[r2SCAN+rVV10] orthorhombic BSF (Amm2): a-axis hole effective mass = 0.39 m₀, m*h,∥c = 2.1 m₀, hole effective mass along the b axis = 2.2 m₀
[DFT-HSE06] LiCrSi2O6 (P21/c), (110) surface, ending in 2 O over 2 Cr, from the bulk band edges: CBM depth below vacuum = 2.75 eV
[r2SCAN+U+rVV10] monoclinic VRa2Cl6 (P2_1/c): heat of formation = -2.47 eV per atom
[r2SCAN+rVV10] Tl3SbBr6 (P21/c): electric field gradient Vzz at Sb = -0.70 ×10²¹ V/m², asymmetry parameter of the electric field gradient at Sb = 0.52, size of the Sb NMR quadrupolar coupling CQ = 9.16 MHz, highest nuclear quadrupole resonance frequency of antimony = 2.62 MHz
[r2SCAN+rVV10] orthorhombic Sn4OSe3 (Pmn2_1): volume per atom = 27.2 Å³/atom
[DFT-r2SCAN] CaPd(BO3)2 (R-3): average self-force constant of Ca = 125 N/m, average self-force constant of Pd = 626 N/m, average self-force constant of B = 592 N/m, average self-force constant of O = 344 N/m
[r2SCAN+U+rVV10] monoclinic ZrFeF7 (C2/m): volume per atom = 12.5 Å³/atom
[r2SCAN+rVV10] monoclinic Al2InSb3(13-3) (Cc): specific surface energy = 0.69 J/m²
[DFT-r2SCAN] trigonal CuCeAsH (P-3m1): volume magnetization μ0M = 0.18 T, spin polarization at EF = 86 %
[DFT-r2SCAN] orthorhombic Pr2LaN3 (Immm): shortest Pr–N distance = 2.61 Å, shortest La–N distance = 2.62 Å
[DFT-r2SCAN] La3Ga4Al4 (Immm): interband ε2 at 0.5 eV = 35, interband ε2 at 0.75 eV = 36, interband ε2 at 1 eV = 38, interband ε2 at 1.25 eV = 34, interband ε2 at 1.5 eV = 33, interband ε2 at 2 eV = 24
[DFT-HSE06] PdNiF6 (R-3): lattice constant a = 5.019 Å, cell parameter along the c axis = 13.49 Å, mass density = 4.725 g/cm³, average nearest-neighbor distance = 1.917 Å, shortest center-to-vertex distance in the Pd coordination polyhedron = 1.905 Å, first-shell Pd bond distance (max.) = 1.905 Å [expt.: a = 4.93, c = 13.7 Å (LiSbF6 type)]
[DFT-PBEsol] orthorhombic Al3GaTlAs5 (Imm2) (remark: without LO-TO splitting): highest phonon wavenumber at q = 0 (without LO–TO splitting) = 370 cm-1
[HSE06+D3] trigonal SnPtSe4 (P-3m1): heat of formation = -0.44 eV per atom
[DFT-r2SCAN] rhombohedral NH4PbCl3 (R3): valence-band hole effective mass within the ab plane = 0.59 m₀, m*h,∥c = 0.36 m₀
[DFT-r2SCAN] monoclinic ZrCd2Na3O6 (C2/m): volume magnetization μ0M = 0.076 T, spin polarization at EF = -100 %
[PBEsol0] rhombohedral In4CsI5 (R-3m): theoretical bandgap energy = 2.44 eV
[DFT-r2SCAN] monoclinic Ca4Ni3C3N2 (C2/m) (remark: metallic, and in good metals electrons carry most of the heat): ratio of bulk modulus to shear modulus = 2.21, longitudinal sound velocity = 5.99 km/s, transverse speed of sound = 3.18 km/s, mean sound speed = 3.56 km/s, TD = 431 K, amorphous limit of the lattice thermal conductivity = 1.1 W m⁻¹ K⁻¹
[DFT-r2SCAN] cubic InPt7(111) (Fm-3m): specific surface energy = 1.48 J/m²
[DFT-r2SCAN] hexagonal SnTi4C2P (P-6m2): average Bader volume of Ti = 9.3 Å3, average Bader volume of Sn = 26.2 Å3, average Bader volume of C = 13.8 Å3, average Bader volume of P = 19.3 Å3
[evGW0@r2SCAN] HBr phase III (Cmc21), at 1 GPa: theoretical bandgap energy = 8.05 eV
[DFT-r2SCAN] cubic InCo4CuSe8 (F-43m): B0 = 93 GPa
[DFT-HSE06] AgCuAl (P-6m2): theoretical bandgap energy = 0.00 eV
[DFT-HSE06] ZrW2O8 (C2/c): theoretical minimum vertical gap between the valence and conduction bands = 5.09 eV, mass density = 6.79 g/cm³, decomposition energy ΔEd (compound minus competing phases) = 36 meV atom⁻¹ [expt.: ZrW2O8 (P213): band gap = 4.0 eV (powder); ZrW2O8 (cubic, P213): density = 5210 kg/m³]
[DFT-r2SCAN] tetragonal PdK2H4 (I4/mmm): average Bader volume of K = 22.8 Å3, average Bader volume of Pd = 28.6 Å3, average Bader volume of H = 12.2 Å3
[r2SCAN+U] tetragonal VSiO9P2 (P4/ncc), calculated at 600 K: phonon thermal conductivity along the a axis = 2.5 W m⁻¹ K⁻¹, b-direction phonon thermal conductivity kph = 2.5 W m⁻¹ K⁻¹, lattice thermal conductivity along the c axis = 2.1 W m⁻¹ K⁻¹
[r2SCAN, with independent particles] TaVN2 (P-6m2): imaginary part of the film's refractive index at 365 nm = 2.22, film refractive index at 365 nm = 3.03
[DFT-r2SCAN] CaPd3Au2 (P6/mmm): electric field gradient Vzz at Ca = 2.47 ×10²¹ V/m², asymmetry parameter of the electric field gradient at Ca = 0.00, size of the Ca NMR quadrupolar coupling CQ = 2.44 MHz, highest nuclear quadrupole resonance frequency of calcium = 0.522 MHz, electric field gradient Vzz at Pd = 6.53 ×10²¹ V/m², asymmetry parameter of the electric field gradient at Pd = 0.28
[DFT-HSE06] monoclinic Sb2B9N9HBr3 (C2): theoretical minimum vertical gap between the valence and conduction bands = 1.59 eV
[DFT-r2SCAN] tetragonal SnGaPt5 (P4/mmm): spectral reflectance R(λ) at 450 nm = 66 %, spectral reflectance R(λ) at 550 nm = 61 %, spectral reflectance R(λ) at 633 nm = 62 %, spectral reflectance R(λ) at 650 nm = 62 %
[r2SCAN+U] Na2Co5Mo4O16Cl4 (P-1): effective electron mass m*e (∥ [110]) = 2.7 m₀, effective electron mass m*e (∥ [1−10]) = 5.1 m₀
[DFT-r2SCAN] ScCoB2 (Pnma): elastic stiffness constant C44 = 182 GPa, elastic stiffness constant C55 = 146 GPa, elastic stiffness constant C66 = 131 GPa